{"formula": "Sc3Pd2Zn", "sg": "P4/mmm", "xc": "r²SCAN", "plasma frequency [eV]": 4.88, "rms Fermi velocity [×10⁵ m/s]": 5.29, "resistivity times mean free path [×10⁻¹⁶ Ω m²]": 11.4, "lowest plasma frequency [eV]": 3.29, "highest plasma frequency [eV]": 5.51, "resistivity times mean free path along best axis [×10⁻¹⁶ Ω m²]": 9.15}
{"formula": "Hf3SnN2", "sg": "#194", "xc": "r²SCAN", "plasma frequency [eV]": 3.80, "rms Fermi velocity [×10⁵ m/s]": 5.79, "resistivity times mean free path [×10⁻¹⁶ Ω m²]": 20.5, "lowest plasma frequency [eV]": 3.37, "highest plasma frequency [eV]": 3.99, "resistivity times mean free path along best axis [×10⁻¹⁶ Ω m²]": 19.1}
{"formula": "Sc6PdGa3", "sg": "P21/m", "xc": "r²SCAN", "plasma frequency [eV]": 1.67, "rms Fermi velocity [×10⁵ m/s]": 1.63, "resistivity times mean free path [×10⁻¹⁶ Ω m²]": 31.1, "lowest plasma frequency [eV]": 1.49, "highest plasma frequency [eV]": 1.96, "resistivity times mean free path along best axis [×10⁻¹⁶ Ω m²]": 23.1}
{"formula": "HfZrCu2Ga2", "sg": "P-6m2", "xc": "r²SCAN", "plasma frequency [eV]": 2.72, "rms Fermi velocity [×10⁵ m/s]": 4.55, "resistivity times mean free path [×10⁻¹⁶ Ω m²]": 32.6, "lowest plasma frequency [eV]": 1.92, "highest plasma frequency [eV]": 3.05, "resistivity times mean free path along best axis [×10⁻¹⁶ Ω m²]": 27.0}
{"formula": "EuSiTeO6", "sg": "#149", "xc": "r²SCAN", "plasma frequency [eV]": 0.74, "rms Fermi velocity [×10⁵ m/s]": 0.81, "resistivity times mean free path [×10⁻¹⁶ Ω m²]": 134, "lowest plasma frequency [eV]": 0.53, "highest plasma frequency [eV]": 0.82, "resistivity times mean free path along best axis [×10⁻¹⁶ Ω m²]": 116}
{"formula": "Y2Ni4RhGe3", "sg": "P-4m2", "xc": "r²SCAN", "plasma frequency [eV]": 3.95, "rms Fermi velocity [×10⁵ m/s]": 3.43, "resistivity times mean free path [×10⁻¹⁶ Ω m²]": 11.4, "lowest plasma frequency [eV]": 2.43, "highest plasma frequency [eV]": 4.52, "resistivity times mean free path along best axis [×10⁻¹⁶ Ω m²]": 8.96}
{"formula": "Sc3HfZr4", "sg": "#25", "xc": "r²SCAN", "plasma frequency [eV]": 3.09, "rms Fermi velocity [×10⁵ m/s]": 2.79, "resistivity times mean free path [×10⁻¹⁶ Ω m²]": 15.4, "lowest plasma frequency [eV]": 2.38, "highest plasma frequency [eV]": 3.82, "resistivity times mean free path along best axis [×10⁻¹⁶ Ω m²]": 10.8}
{"formula": "LaCrAl5", "sg": "#123", "xc": "r²SCAN", "plasma frequency [eV]": 3.15, "rms Fermi velocity [×10⁵ m/s]": 4.36, "resistivity times mean free path [×10⁻¹⁶ Ω m²]": 24.0, "lowest plasma frequency [eV]": 1.86, "highest plasma frequency [eV]": 3.63, "resistivity times mean free path along best axis [×10⁻¹⁶ Ω m²]": 19.2}
{"formula": "LaMg4Cu", "sg": "#189", "xc": "r²SCAN", "plasma frequency [eV]": 3.17, "rms Fermi velocity [×10⁵ m/s]": 3.78, "resistivity times mean free path [×10⁻¹⁶ Ω m²]": 19.8, "lowest plasma frequency [eV]": 2.21, "highest plasma frequency [eV]": 4.52, "resistivity times mean free path along best axis [×10⁻¹⁶ Ω m²]": 9.95}
{"formula": "La3Cu2Si3", "sg": "#63", "xc": "r²SCAN", "plasma frequency [eV]": 1.96, "rms Fermi velocity [×10⁵ m/s]": 2.00, "resistivity times mean free path [×10⁻¹⁶ Ω m²]": 27.8, "lowest plasma frequency [eV]": 1.44, "highest plasma frequency [eV]": 2.25, "resistivity times mean free path along best axis [×10⁻¹⁶ Ω m²]": 21.5}
{"formula": "YSc2Ni4Ge4", "sg": "#71", "xc": "r²SCAN", "plasma frequency [eV]": 2.59, "rms Fermi velocity [×10⁵ m/s]": 3.19, "resistivity times mean free path [×10⁻¹⁶ Ω m²]": 25.9, "lowest plasma frequency [eV]": 1.93, "highest plasma frequency [eV]": 3.23, "resistivity times mean free path along best axis [×10⁻¹⁶ Ω m²]": 18.6}
{"formula": "ZrGeSi", "sg": "#63", "xc": "r²SCAN", "plasma frequency [eV]": 3.30, "rms Fermi velocity [×10⁵ m/s]": 6.12, "resistivity times mean free path [×10⁻¹⁶ Ω m²]": 29.8, "lowest plasma frequency [eV]": 2.05, "highest plasma frequency [eV]": 3.91, "resistivity times mean free path along best axis [×10⁻¹⁶ Ω m²]": 22.7}
{"formula": "PtAsS", "sg": "Pca21", "xc": "r²SCAN", "plasma frequency [eV]": 2.98, "rms Fermi velocity [×10⁵ m/s]": 3.78, "resistivity times mean free path [×10⁻¹⁶ Ω m²]": 23.2, "lowest plasma frequency [eV]": 2.37, "highest plasma frequency [eV]": 3.69, "resistivity times mean free path along best axis [×10⁻¹⁶ Ω m²]": 17.5}
{"formula": "LaMg2Pd4Zn", "sg": "#166", "xc": "r²SCAN", "plasma frequency [eV]": 4.44, "rms Fermi velocity [×10⁵ m/s]": 4.97, "resistivity times mean free path [×10⁻¹⁶ Ω m²]": 13.7, "lowest plasma frequency [eV]": 4.40, "highest plasma frequency [eV]": 4.45, "resistivity times mean free path along best axis [×10⁻¹⁶ Ω m²]": 13.7}
{"formula": "CuMo3S4", "sg": "P-1", "xc": "r²SCAN", "plasma frequency [eV]": 1.75, "rms Fermi velocity [×10⁵ m/s]": 1.81, "resistivity times mean free path [×10⁻¹⁶ Ω m²]": 31.0, "lowest plasma frequency [eV]": 1.58, "highest plasma frequency [eV]": 1.85, "resistivity times mean free path along best axis [×10⁻¹⁶ Ω m²]": 27.9}
{"formula": "Ni3ZnSi2", "sg": "P6/mmm", "xc": "r²SCAN", "plasma frequency [eV]": 5.26, "rms Fermi velocity [×10⁵ m/s]": 5.23, "resistivity times mean free path [×10⁻¹⁶ Ω m²]": 11.3, "lowest plasma frequency [eV]": 3.19, "highest plasma frequency [eV]": 7.92, "resistivity times mean free path along best axis [×10⁻¹⁶ Ω m²]": 5.93}
{"formula": "Er2Ni2Ga", "sg": "#71", "xc": "r²SCAN", "plasma frequency [eV]": 4.05, "rms Fermi velocity [×10⁵ m/s]": 4.58, "resistivity times mean free path [×10⁻¹⁶ Ω m²]": 14.6, "lowest plasma frequency [eV]": 2.65, "highest plasma frequency [eV]": 5.17, "resistivity times mean free path along best axis [×10⁻¹⁶ Ω m²]": 10.3}
{"formula": "Sc6Co2Si", "sg": "#71", "xc": "r²SCAN", "plasma frequency [eV]": 1.55, "rms Fermi velocity [×10⁵ m/s]": 2.05, "resistivity times mean free path [×10⁻¹⁶ Ω m²]": 45.7, "lowest plasma frequency [eV]": 1.12, "highest plasma frequency [eV]": 1.73, "resistivity times mean free path along best axis [×10⁻¹⁶ Ω m²]": 35.0}
{"formula": "Sc3NiCu2Al3", "sg": "P-62m", "xc": "r²SCAN", "plasma frequency [eV]": 3.93, "rms Fermi velocity [×10⁵ m/s]": 4.30, "resistivity times mean free path [×10⁻¹⁶ Ω m²]": 14.5, "lowest plasma frequency [eV]": 2.98, "highest plasma frequency [eV]": 5.34, "resistivity times mean free path along best axis [×10⁻¹⁶ Ω m²]": 7.72}
{"formula": "Ca3Pt7Zn2", "sg": "#166", "xc": "r²SCAN", "plasma frequency [eV]": 3.22, "rms Fermi velocity [×10⁵ m/s]": 3.75, "resistivity times mean free path [×10⁻¹⁶ Ω m²]": 19.1, "lowest plasma frequency [eV]": 2.30, "highest plasma frequency [eV]": 3.59, "resistivity times mean free path along best axis [×10⁻¹⁶ Ω m²]": 15.8}
{"formula": "ZrSiSb2", "sg": "#6", "xc": "r²SCAN", "plasma frequency [eV]": 1.09, "rms Fermi velocity [×10⁵ m/s]": 5.04, "resistivity times mean free path [×10⁻¹⁶ Ω m²]": 224, "lowest plasma frequency [eV]": 0.70, "highest plasma frequency [eV]": 1.40, "resistivity times mean free path along best axis [×10⁻¹⁶ Ω m²]": 150}
{"formula": "Na4AuPu3S8", "sg": "#12", "xc": "r²SCAN", "plasma frequency [eV]": 0.91, "rms Fermi velocity [×10⁵ m/s]": 1.51, "resistivity times mean free path [×10⁻¹⁶ Ω m²]": 93.5, "lowest plasma frequency [eV]": 0.18, "highest plasma frequency [eV]": 1.45, "resistivity times mean free path along best axis [×10⁻¹⁶ Ω m²]": 37.3}
{"formula": "Mg2Au5Ga", "sg": "#139", "xc": "r²SCAN", "plasma frequency [eV]": 7.14, "rms Fermi velocity [×10⁵ m/s]": 11.4, "resistivity times mean free path [×10⁻¹⁶ Ω m²]": 11.4, "lowest plasma frequency [eV]": 6.63, "highest plasma frequency [eV]": 7.39, "resistivity times mean free path along best axis [×10⁻¹⁶ Ω m²]": 10.7}
{"formula": "Mg2Cu6P5", "sg": "I4/mmm", "xc": "r²SCAN", "plasma frequency [eV]": 3.63, "rms Fermi velocity [×10⁵ m/s]": 5.46, "resistivity times mean free path [×10⁻¹⁶ Ω m²]": 22.1, "lowest plasma frequency [eV]": 3.02, "highest plasma frequency [eV]": 3.90, "resistivity times mean free path along best axis [×10⁻¹⁶ Ω m²]": 19.2}
{"formula": "LaAg3In2", "sg": "C2/m", "xc": "r²SCAN", "plasma frequency [eV]": 3.31, "rms Fermi velocity [×10⁵ m/s]": 5.23, "resistivity times mean free path [×10⁻¹⁶ Ω m²]": 25.4, "lowest plasma frequency [eV]": 2.68, "highest plasma frequency [eV]": 3.93, "resistivity times mean free path along best axis [×10⁻¹⁶ Ω m²]": 19.2}
{"formula": "V6Mo5Ir", "sg": "#71", "xc": "r²SCAN", "plasma frequency [eV]": 5.74, "rms Fermi velocity [×10⁵ m/s]": 5.86, "resistivity times mean free path [×10⁻¹⁶ Ω m²]": 9.26, "lowest plasma frequency [eV]": 5.51, "highest plasma frequency [eV]": 5.94, "resistivity times mean free path along best axis [×10⁻¹⁶ Ω m²]": 8.90}
{"formula": "CoRuZnGe", "sg": "#216", "xc": "r²SCAN", "plasma frequency [eV]": 4.94, "rms Fermi velocity [×10⁵ m/s]": 6.60, "resistivity times mean free path [×10⁻¹⁶ Ω m²]": 13.6}
{"formula": "TiAl5", "sg": "Cmmm", "xc": "r²SCAN", "plasma frequency [eV]": 5.01, "rms Fermi velocity [×10⁵ m/s]": 4.85, "resistivity times mean free path [×10⁻¹⁶ Ω m²]": 10.4, "lowest plasma frequency [eV]": 4.23, "highest plasma frequency [eV]": 5.76, "resistivity times mean free path along best axis [×10⁻¹⁶ Ω m²]": 8.22}
{"formula": "Cs5Cd2Tl11", "sg": "#38", "xc": "r²SCAN", "plasma frequency [eV]": 2.09, "rms Fermi velocity [×10⁵ m/s]": 5.28, "resistivity times mean free path [×10⁻¹⁶ Ω m²]": 69.9, "lowest plasma frequency [eV]": 0.51, "highest plasma frequency [eV]": 3.50, "resistivity times mean free path along best axis [×10⁻¹⁶ Ω m²]": 26.5}
{"formula": "Mg2Rh5B2As", "sg": "#127", "xc": "r²SCAN", "plasma frequency [eV]": 2.75, "rms Fermi velocity [×10⁵ m/s]": 3.08, "resistivity times mean free path [×10⁻¹⁶ Ω m²]": 22.3, "lowest plasma frequency [eV]": 2.49, "highest plasma frequency [eV]": 3.20, "resistivity times mean free path along best axis [×10⁻¹⁶ Ω m²]": 17.5}
{"formula": "Hf3Ge2P", "sg": "#71", "xc": "r²SCAN", "plasma frequency [eV]": 4.26, "rms Fermi velocity [×10⁵ m/s]": 6.34, "resistivity times mean free path [×10⁻¹⁶ Ω m²]": 18.1, "lowest plasma frequency [eV]": 3.88, "highest plasma frequency [eV]": 4.69, "resistivity times mean free path along best axis [×10⁻¹⁶ Ω m²]": 16.3}
{"formula": "FeNi2Pt", "sg": "#119", "xc": "r²SCAN", "plasma frequency [eV]": 5.61, "rms Fermi velocity [×10⁵ m/s]": 3.77, "resistivity times mean free path [×10⁻¹⁶ Ω m²]": 9.26, "lowest plasma frequency [eV]": 5.54, "highest plasma frequency [eV]": 5.74, "resistivity times mean free path along best axis [×10⁻¹⁶ Ω m²]": 8.36}